First-principles data

* intermetallic MgZrAu [P6₃/mmc]: r2SCAN meta-GGA energy above the hull (EAH) 0.0 meV atom⁻¹, cohesive energy of the solid 4.12 eV atom⁻¹, electronic density of states at the Fermi level N(EF) 0.58 per eV per atom, γ_band 4.11 mJ/(mol K²), ρ 8.77 g cm⁻³, formation energy with SOC -0.547 eV atom⁻¹
* intermetallic Mg₃Ti₂Al₁₈ [Fd3̄m]: r2SCAN meta-GGA energy above the hull (EAH) 0.0 meV atom⁻¹, cohesive energy of the solid 3.61 eV atom⁻¹, electronic density of states at the Fermi level N(EF) 0.34 per eV per atom, γ_band 18.2 mJ/(mol K²), ρ 2.76 g cm⁻³